Calculated properties

When Rb2ThF6 [No. 189] is calculated with r2SCAN (remark: signs depend on the cell's orientation), the Pockels tensor component r11 is 1.12 pm/V.
When ordered Cs0.5Li0.5NH2 [No. 180] is calculated with r2SCAN (remark: signs depend on the cell's orientation), the Pockels tensor component r41 is 0.94 pm/V.
We ran r2SCAN on Ag2MgGeS4 [No. 82] (remark: signs depend on the cell's orientation) and found that its Pockels tensor component r41 is -2.51 pm/V, its Pockels tensor component r63 is -2.40 pm/V, its Pockels tensor component r51 is 0.57 pm/V and its Pockels tensor component r13 is 0.41 pm/V.
We ran r2SCAN on TlClO3 [No. 160] (remark: signs depend on the cell's orientation) and found that its Pockels tensor component r51 is 7.56 pm/V, its Pockels tensor component r13 is 4.67 pm/V, its Pockels tensor component r22 is -4.53 pm/V and its Pockels tensor component r33 is -4.47 pm/V.
We ran r2SCAN on Li7SbO6 [No. 146] (remark: signs depend on the cell's orientation) and found that its Pockels tensor component r13 is -0.49 pm/V, its Pockels tensor component r33 is -0.40 pm/V, its Pockels tensor component r11 is 0.28 pm/V, its Pockels tensor component r41 is -0.12 pm/V, its Pockels tensor component r22 is -0.10 pm/V and its Pockels tensor component r51 is 0.02 pm/V.
We ran r2SCAN on chalcopyrite GaAs0.5P0.5 [No. 122] (remark: signs depend on the cell's orientation) and found that its Pockels tensor component r41 is 1.70 pm/V and its Pockels tensor component r63 is 1.68 pm/V.
We ran r2SCAN on Ag2ZnSiO4 [No. 82] (remark: signs depend on the cell's orientation) and found that its Pockels tensor component r63 is 6.11 pm/V, its Pockels tensor component r41 is 4.10 pm/V, its Pockels tensor component r13 is -0.50 pm/V and its Pockels tensor component r51 is 0.31 pm/V.
When Li3SbS3 [No. 33] is calculated with r2SCAN (remark: signs depend on the cell's orientation), the Pockels tensor component r33 is -1.97 pm/V, the Pockels tensor component r42 is -0.65 pm/V, the Pockels tensor component r13 is 0.43 pm/V, the Pockels tensor component r23 is -0.41 pm/V and the Pockels tensor component r51 is 0.31 pm/V.
When Zn2SnSiP4 [I-4] is calculated with r2SCAN (remark: signs depend on the cell's orientation), the Pockels tensor component r41 is 2.30 pm/V, the Pockels tensor component r63 is 2.29 pm/V, the Pockels tensor component r51 is 0.59 pm/V and the Pockels tensor component r13 is 0.53 pm/V.
We ran r2SCAN and r2SCAN+rVV10 on SnOF2 [No. 29] (remark: signs depend on the cell's orientation) and found that its Pockels tensor component r23 is -2.35 pm/V, its Pockels tensor component r13 is 2.15 pm/V, its Pockels tensor component r33 is 0.50 pm/V, its Pockels tensor component r42 is -0.41 pm/V and its Pockels tensor component r51 is 0.06 pm/V.